Simulation summary

[an estimate of Ce³⁺'s light (r2SCAN+U ΔSCF and a learned potential's force constants)] suolunite (Ca2Si2O5(OH)2·H2O): estimated Ce³⁺ Stokes shift = 0.43 eV, estimated spectral width of each of the two luminescence bands of trivalent cerium at room temperature = 271 meV
[an estimate of Ce³⁺'s light (r2SCAN+U ΔSCF and a learned potential's force constants)] YAH (yttrium monoaluminate): estimated Ce³⁺ Stokes shift = 0.15 eV, estimated spectral width of each of the two luminescence bands of trivalent cerium at room temperature = 168 meV
[an estimate of Ce³⁺'s light (r2SCAN+U ΔSCF and a learned potential's force constants)] LaYO2F2 (space group R3m, #160): estimated Ce³⁺ Stokes shift = 0.28 eV, estimated spectral width of each of the two luminescence bands of trivalent cerium at room temperature = 225 meV